Computed values

With r2SCAN meta-GGA, we obtain for cubic Laves phase LuIr2 a bare Drude plasma energy of 2.85 eV, a position of the lowest plasmon resonance of 15.72 eV, a −ε′/ε″ (633 nm) of 0.05, a solar absorptance of an opaque sample of 34 %, a fraction of daylight transmitted by a 10-nm-thick film of 12 % and a ⟨ε_2^inter⟩ (800–2500 nm) of 62.